Calculated properties

Q: What does r2SCAN shifted to the HSE06 gap give for Y3Sb5O12 (space group I-43m)?
A: The optical absorption edge at 10 μm⁻¹ (direct transitions only) is 4.27 eV, the absorption coefficient at 589 nm from direct transitions is 0.00 per μm and the limiting efficiency of a 0.5-micrometre-thick solar cell based on the direct absorption spectrum is 0.0 %.

Task: estimate the r2SCAN+rVV10 shifted to the HSE06 gap result for CsLi3Ca4Br12 (space group Im-3).
Answer: optical absorption edge at 10 μm⁻¹ (direct transitions only) 6.32 eV, absorption coefficient at 589 nm from direct transitions 0.00 per μm and limiting efficiency of a 0.5-micrometre-thick solar cell based on the direct absorption spectrum 0.0 %

Q: What does r2SCAN shifted to the HSE06 gap+SOC give for pyrochlore Bi2Sn2O7 (space group Fd-3m)?
A: The optical absorption edge at 10 μm⁻¹ (direct transitions only) is 4.11 eV, the absorption coefficient at 589 nm from direct transitions is 0.00 per μm and the limiting efficiency of a 0.5-micrometre-thick solar cell based on the direct absorption spectrum is 0.4 %.

Task: estimate the r2SCAN shifted to the HSE06 gap result for Hg3(AsO4)Br (space group P213).
Answer: optical absorption edge at 10 μm⁻¹ (direct transitions only) 3.18 eV, absorption coefficient at 589 nm from direct transitions 0.00 per μm and limiting efficiency of a 0.5-micrometre-thick solar cell based on the direct absorption spectrum 3.4 %

Q: What does r2SCAN+U shifted to the HSE06 gap give for Cs2KFeF6 (space group Fm-3m)?
A: The optical absorption edge at 10 μm⁻¹ (direct transitions only) is 6.62 eV, the absorption coefficient at 589 nm from direct transitions is 0.00 per μm and the limiting efficiency of a 0.5-micrometre-thick solar cell based on the direct absorption spectrum is 0.0 %.

Task: estimate the r2SCAN+U shifted to the HSE06 gap result for the lithium chromium fluoride Li4CrF7 (space group F-43m).
Answer: optical absorption edge at 10 μm⁻¹ (direct transitions only) 8.42 eV, absorption coefficient at 589 nm from direct transitions 0.00 per μm and limiting efficiency of a 0.5-micrometre-thick solar cell based on the direct absorption spectrum 0.0 %